Calculated properties

## Rb8Hg2In5VTe16 (No. 111)
r²SCAN+rVV10 results
unit cell volume: 1138 Å³
number of atoms in the cell: 32
volume per atom: 35.55 Å³

## YLu2As3 (No. 139)
SevenNet-l3i5 (machine-learned potential) results
unit cell volume: 285.9 Å³
number of formula units Z: 2
volume per atom: 23.83 Å³

## La2TiNbGe2 (No. 115)
GGA-PBEsol results
unit cell volume: 135.1 Å³
number of formula units Z: 1
volume per atom: 22.52 Å³

## La2PdSi6 (No. 38)
PET-OMat-S (machine-learned potential) results
unit-cell volume: 369.2 Å³
number of atoms in the cell: 18